{"compound": "Ir4PdB4", "space_group": "P-1", "method": "r²SCAN", "remark": "metallic, and in good metals electrons carry most of the heat", "K/μ": 3.46, "longitudinal wave speed cL [km s⁻¹]": 4.83, "transverse sound velocity [km s⁻¹]": 2.20, "vm [km s⁻¹]": 2.48, "ΘD [K]": 317, "minimum lattice thermal conductivity [W/(m K)]": 0.94}
{"compound": "Ti3FeIr2Ga2Al", "space_group": "Amm2", "method": "r²SCAN", "remark": "metallic, and in good metals electrons carry most of the heat", "K/μ": 2.06, "longitudinal wave speed cL [km s⁻¹]": 5.56, "transverse sound velocity [km s⁻¹]": 3.02, "vm [km s⁻¹]": 3.37, "ΘD [K]": 409, "minimum lattice thermal conductivity [W/(m K)]": 1.1}
{"compound": "YScMg", "space_group": "I4mm", "method": "r²SCAN", "remark": "metallic, and in good metals electrons carry most of the heat", "K/μ": 1.89, "longitudinal wave speed cL [km s⁻¹]": 4.94, "transverse sound velocity [km s⁻¹]": 2.75, "vm [km s⁻¹]": 3.06, "ΘD [K]": 304, "minimum lattice thermal conductivity [W/(m K)]": 0.65}
{"compound": "La3SbTe2", "space_group": "Immm", "method": "r²SCAN+rVV10", "remark": "metallic, and in good metals electrons carry most of the heat", "K/μ": 1.95, "longitudinal wave speed cL [km s⁻¹]": 3.94, "transverse sound velocity [km s⁻¹]": 2.17, "vm [km s⁻¹]": 2.42, "ΘD [K]": 222, "minimum lattice thermal conductivity [W/(m K)]": 0.44}
{"compound": "Mn3Ni", "space_group": "P63/mmc", "method": "r²SCAN", "remark": "metallic, and in good metals electrons carry most of the heat", "K/μ": 1.74, "longitudinal wave speed cL [km s⁻¹]": 5.30, "transverse sound velocity [km s⁻¹]": 3.02, "vm [km s⁻¹]": 3.36, "ΘD [K]": 426, "minimum lattice thermal conductivity [W/(m K)]": 1.1}
{"compound": "V2Te3", "space_group": "P21/m", "method": "r²SCAN", "remark": "metallic, and in good metals electrons carry most of the heat", "K/μ": 1.56, "longitudinal wave speed cL [km s⁻¹]": 3.77, "transverse sound velocity [km s⁻¹]": 2.21, "vm [km s⁻¹]": 2.45, "ΘD [K]": 250, "minimum lattice thermal conductivity [W/(m K)]": 0.53}
{"compound": "WZn2CuO6", "space_group": "P1", "method": "r²SCAN", "K/μ": 2.16, "longitudinal wave speed cL [km s⁻¹]": 4.94, "transverse sound velocity [km s⁻¹]": 2.64, "vm [km s⁻¹]": 2.95, "ΘD [K]": 395, "minimum lattice thermal conductivity [W/(m K)]": 1.2}
{"compound": "Sc2Te3", "space_group": "P-1", "method": "r²SCAN+rVV10", "K/μ": 1.48, "longitudinal wave speed cL [km s⁻¹]": 3.90, "transverse sound velocity [km s⁻¹]": 2.33, "vm [km s⁻¹]": 2.57, "ΘD [K]": 247, "minimum lattice thermal conductivity [W/(m K)]": 0.50}
{"compound": "Er2OS2", "space_group": "P21/c", "method": "r²SCAN", "K/μ": 2.07, "longitudinal wave speed cL [km s⁻¹]": 4.78, "transverse sound velocity [km s⁻¹]": 2.59, "vm [km s⁻¹]": 2.89, "ΘD [K]": 325, "minimum lattice thermal conductivity [W/(m K)]": 0.79}
{"compound": "NdNiGa4", "space_group": "Cmcm", "method": "r²SCAN", "remark": "metallic, and in good metals electrons carry most of the heat", "K/μ": 1.76, "longitudinal wave speed cL [km s⁻¹]": 4.60, "transverse sound velocity [km s⁻¹]": 2.61, "vm [km s⁻¹]": 2.90, "ΘD [K]": 333, "minimum lattice thermal conductivity [W/(m K)]": 0.81}
{"compound": "GaInMo4C2", "space_group": "P-6m2", "method": "r²SCAN", "remark": "metallic, and in good metals electrons carry most of the heat", "K/μ": 2.09, "longitudinal wave speed cL [km s⁻¹]": 5.99, "transverse sound velocity [km s⁻¹]": 3.23, "vm [km s⁻¹]": 3.61, "ΘD [K]": 447, "minimum lattice thermal conductivity [W/(m K)]": 1.2}
{"compound": "In2YLa9", "space_group": "P4/mmm", "method": "r²SCAN", "remark": "metallic, and in good metals electrons carry most of the heat", "K/μ": 1.66, "longitudinal wave speed cL [km s⁻¹]": 3.00, "transverse sound velocity [km s⁻¹]": 1.74, "vm [km s⁻¹]": 1.93, "ΘD [K]": 177, "minimum lattice thermal conductivity [W/(m K)]": 0.34}
{"compound": "Mg2SnO4", "space_group": "Pbam", "method": "r²SCAN", "K/μ": 1.66, "longitudinal wave speed cL [km s⁻¹]": 7.37, "transverse sound velocity [km s⁻¹]": 4.26, "vm [km s⁻¹]": 4.73, "ΘD [K]": 632, "minimum lattice thermal conductivity [W/(m K)]": 1.8, "expt.": "Mg2SnO4 (spinel, Fd-3m): longitudinal speed of sound 6.83 km/s (polycrystal), transverse speed of sound 3.91 km/s (polycrystal)"}
{"compound": "Cr2Te2Se", "space_group": "R-3m", "method": "r²SCAN+rVV10", "K/μ": 1.59, "longitudinal wave speed cL [km s⁻¹]": 3.33, "transverse sound velocity [km s⁻¹]": 1.95, "vm [km s⁻¹]": 2.16, "ΘD [K]": 224, "minimum lattice thermal conductivity [W/(m K)]": 0.49}
{"compound": "Zn2GaV3O11", "space_group": "P-1", "method": "r²SCAN", "K/μ": 3.28, "longitudinal wave speed cL [km s⁻¹]": 6.70, "transverse sound velocity [km s⁻¹]": 3.12, "vm [km s⁻¹]": 3.51, "ΘD [K]": 457, "minimum lattice thermal conductivity [W/(m K)]": 1.4}
{"compound": "Fe6Ca2P5", "space_group": "I4/mmm", "method": "r²SCAN", "remark": "metallic, and in good metals electrons carry most of the heat", "K/μ": 1.76, "longitudinal wave speed cL [km s⁻¹]": 4.97, "transverse sound velocity [km s⁻¹]": 2.82, "vm [km s⁻¹]": 3.14, "ΘD [K]": 376, "minimum lattice thermal conductivity [W/(m K)]": 0.96}